At the HSE06 hybrid DFT level, Ge migration by the interstitial mechanism in ZnO [P63mc] (wurtzite, charge +2) (remark: In r2SCAN a form with the displaced host atom further from the guest, or the host further rearranged, lies up to 0.3 eV below the lowest compact form) shows a migration barrier within the (0 0 1) plane of 0.72 eV.